Simulation summary

[DFT-LDA] Cu4Sb [I4/m]: ΔH_f = 0.14 eV per atom
[PBEsol+D3] 6H-zinc monosulfide: ΔH_f = -0.80 eV per atom [observed: ZnS (phase not stated): formation enthalpy -1.068 eV/atom (298 K)]
[r²SCAN+U] V2Mo3O14 [P1]: ΔH_f = -2.02 eV per atom
[RPA@r²SCAN] Ca2LaTaO6 [C2/m]: ΔH_f = -3.29 eV per atom